monoclinic SnSeO₅ (space group No. 15), under 6 GPa by DFT-PBEsol → harmonic mean of the directional hole effective masses 2.522 m₀, median optical transition energy 8.274 eV